Calculated properties

According to r2SCAN, KCuHfS3 (space group Cmcm, no. 63) (evaluated at temperature T = 300 K) has a frequency at 50% cumulative lattice thermal conductivity of 58 cm-1 and a frequency at 90% cumulative lattice thermal conductivity of 119 cm-1. According to r2SCAN+U, ZrMoO4 (space group C2/m, no. 12) (evaluated at temperature T = 300 K) has a frequency at 50% cumulative lattice thermal conductivity of 93 cm-1 and a frequency at 90% cumulative lattice thermal conductivity of 242 cm-1. At the r2SCAN+rVV10 level, Ba6TeS5 (space group C2/m, no. 12) (evaluated at temperature T = 600 K) shows a frequency at 50% cumulative lattice thermal conductivity of 31 cm-1 and a frequency at 90% cumulative lattice thermal conductivity of 74 cm-1. At the r2SCAN level, YAg2InO4 (space group P-3m1) (at 300 K) shows a frequency at 50% cumulative lattice thermal conductivity of 74 cm-1 and a frequency at 90% cumulative lattice thermal conductivity of 189 cm-1. At the r2SCAN+U level, BiMn2O5 (space group Pbam, no. 55) (evaluated at temperature T = 600 K) shows a frequency at 50% cumulative lattice thermal conductivity of 53 cm-1 and a frequency at 90% cumulative lattice thermal conductivity of 304 cm-1. At the r2SCAN level, BaCuF5 (space group Immm, no. 71) (evaluated at temperature T = 300 K) shows a frequency at 50% cumulative lattice thermal conductivity of 63 cm-1 and a frequency at 90% cumulative lattice thermal conductivity of 252 cm-1. According to r2SCAN+U, Na2CrF4 (space group P21/c) (at 300 K) has a frequency at 50% cumulative lattice thermal conductivity of 66 cm-1 and a frequency at 90% cumulative lattice thermal conductivity of 231 cm-1. According to r2SCAN, chalcopyrite copper aluminum selenide (space group I-42d, no. 122) (evaluated at temperature T = 600 K) has a frequency at 50% cumulative lattice thermal conductivity of 30 cm-1 and a frequency at 90% cumulative lattice thermal conductivity of 73 cm-1. At the r2SCAN level, double perovskite Ba2MgTeO6 (evaluated at temperature T = 600 K) shows a frequency at 50% cumulative lattice thermal conductivity of 68 cm-1 and a frequency at 90% cumulative lattice thermal conductivity of 204 cm-1. According to r2SCAN, CdGaON (space group Pca21, no. 29) (evaluated at temperature T = 300 K) has a frequency at 50% cumulative lattice thermal conductivity of 54 cm-1 and a frequency at 90% cumulative lattice thermal conductivity of 172 cm-1. According to r2SCAN+U, FeGeF6 (space group P-1, no. 2) (evaluated at temperature T = 300 K) has a frequency at 50% cumulative lattice thermal conductivity of 62 cm-1 and a frequency at 90% cumulative lattice thermal conductivity of 234 cm-1. At the r2SCAN+U level, CoSc2O4 (space group Fd-3m, no. 227) (evaluated at temperature T = 300 K) shows a frequency at 50% cumulative lattice thermal conductivity of 73 cm-1 and a frequency at 90% cumulative lattice thermal conductivity of 199 cm-1. At the r2SCAN+rVV10 level, Bi2Ge3Te6 (space group R3m, no. 160) (evaluated at temperature T = 300 K) shows a frequency at 50% cumulative lattice thermal conductivity of 42 cm-1 and a frequency at 90% cumulative lattice thermal conductivity of 103 cm-1. According to r2SCAN, calcite-type indium(III) borate (evaluated at temperature T = 300 K) has a frequency at 50% cumulative lattice thermal conductivity of 89 cm-1 and a frequency at 90% cumulative lattice thermal conductivity of 181 cm-1. At the r2SCAN level, Ti(AsO4)F (space group C2/c) (at 600 K) shows a frequency at 50% cumulative lattice thermal conductivity of 73 cm-1 and a frequency at 90% cumulative lattice thermal conductivity of 333 cm-1. At the r2SCAN level, Ag2GeTeO6 (space group P-31c) (at 300 K) shows a frequency at 50% cumulative lattice thermal conductivity of 169 cm-1 and a frequency at 90% cumulative lattice thermal conductivity of 345 cm-1.